First-principles data

Crystal & Symmetry & Method & Valence-band spin splitting Δ$_v$ [meV] & Valence-band spin-splitting strength α$_v$ [eV Å] & Spin splitting Δ$_{CB}$ [meV] & SOC-induced spin-splitting parameter α (conduction band) [eV Å] \\
\hline
triclinic CsRhF$_4$ & P$\bar{1}$ & r2SCAN + SOC & 0.00 & 0.00 & 0.00 & 0.00 \\